DFT results

compound & symmetry & system & theory & remark & result & expt. \\
\hline
Sc2Co5SnB2 & P4/mbm, tetragonal & - & r²SCAN & - & calculated E_gap with SO coupling 0.00 eV & - \\
TaRuCu2 & I4/mmm, tetragonal & - & r²SCAN & - & calculated E_gap with SO coupling 0.00 eV & - \\
LaPt2Au3 & P6/mmm, hexagonal & - & r²SCAN & - & calculated E_gap with SO coupling 0.00 eV & - \\
Cr4TiTe8 & P-3m1, trigonal & - & r2SCAN+rVV10 & - & calculated E_gap with SO coupling 0.00 eV & - \\
Tl24CaHg7Br40 & I-4m2, tetragonal & - & HSEsol & - & calculated E_gap with SO coupling 2.47 eV; crystallographic density Dx 6.92 g/cm^3; energy above the lowest-energy combination of other phases 29 meV per atom & - \\
HfTi5C4 & C2/m, monoclinic & - & r²SCAN & - & calculated E_gap with SO coupling 0.00 eV & - \\
Al2SiTe & I-42d, tetragonal & temperature: 600, carriers: electrons, doping: 19 & r2SCAN's bands with HSE06's correction to the gap (with spin-orbit coupling) & - & calculated E_gap with SO coupling 1.48 eV & - \\
HfTa2Co9 & R-3m, rhombohedral & - & r²SCAN & - & calculated E_gap with SO coupling 0.00 eV & - \\
Ca2NiSn6 & Amm2, orthorhombic & - & r²SCAN & - & calculated E_gap with SO coupling 0.00 eV & - \\
BiPt2Te2 & P6_3/mmc, hexagonal & - & HSE & - & calculated E_gap with SO coupling 0.00 eV & - \\
VNbO5 & C2/c, monoclinic & random solid solution & HSE & - & calculated E_gap with SO coupling 3.09 eV; calculated direct band gap 3.37 eV; calculated bowing constant of the band gap 1.10 eV & - \\
Ca2InSbN & P4/mmm, tetragonal & - & r²SCAN & - & calculated E_gap with SO coupling 0.00 eV & - \\
TaIrAl & I4mm & - & r²SCAN & - & calculated E_gap with SO coupling 0.00 eV & - \\
Fe2Pt & P6_3/mmc, hexagonal & - & r²SCAN & - & calculated E_gap with SO coupling 0.00 eV & - \\
La7TmNb24O72 & Cm, monoclinic & - & HSE & 4f levels left out & calculated E_gap with SO coupling 3.29 eV & - \\
Y3Rh2Au3 & P-62m, hexagonal & - & r²SCAN & - & calculated E_gap with SO coupling 0.00 eV & - \\
Mg0.104Zn0.896Se & P6_3mc, hexagonal & random solid solution & HSE & - & calculated E_gap with SO coupling 2.49 eV; calculated bowing constant of the band gap 0.31 eV & - \\
KNa2HgF6 & R3, rhombohedral & - & r²SCAN & - & calculated E_gap with SO coupling 0.00 eV & - \\
Li3La2AlSn4 & P-4m2, tetragonal & - & r²SCAN & - & calculated E_gap with SO coupling 0.00 eV & - \\
Y2Pd4Ga3Sn & P-4m2 & - & r²SCAN & - & calculated E_gap with SO coupling 0.00 eV & - \\
Sc4Te5Se & C2/m, monoclinic & - & HSE & - & calculated E_gap with SO coupling 0.00 eV & - \\
Ba2NiIrGa6 & R-3m, rhombohedral & - & r²SCAN & - & calculated E_gap with SO coupling 0.00 eV & - \\
BaGa2Sb2 & R-3m, rhombohedral & - & HSE & - & calculated E_gap with SO coupling 0.00 eV & BaGa2Sb2 (orthorhombic, Pnma): band gap = 0.35 eV (approximate) \\
HfPtAl & P-62m & - & r²SCAN & - & calculated E_gap with SO coupling 0.00 eV & - \\
Sr5Bi2Te2 & R3, rhombohedral & - & HSE & - & calculated E_gap with SO coupling 1.23 eV & - \\
IrO2 & P42/mnm & - & HSE & - & calculated E_gap with SO coupling 0.00 eV & band gap = 0 eV (rutile, metallic, no gap) \\
AuAsTe & P-1, triclinic & - & HSE & - & calculated E_gap with SO coupling 0.00 eV & - \\
IrGaAl2 & Cmcm, orthorhombic & - & r²SCAN & - & calculated E_gap with SO coupling 0.00 eV & - \\
In10IrS10 & Pbam, orthorhombic & - & r2SCAN+rVV10 & - & calculated E_gap with SO coupling 0.00 eV & - \\
LiAcSi & P63/mmc & - & HSE & - & calculated E_gap with SO coupling 0.00 eV & - \\
TiPt2 & Cmcm & - & r²SCAN & - & calculated E_gap with SO coupling 0.00 eV & - \\
ScCo4Sn2Ge4 & I-42m, tetragonal & - & r²SCAN & - & calculated E_gap with SO coupling 0.00 eV & - \\